Within HSE06, interstitial H in RbMoO3(IO3) [Pna21] is found to have a transition level above valence band (+1/0) of 2.67 eV and a transition level below conduction band (+1/0) of 1.09 eV.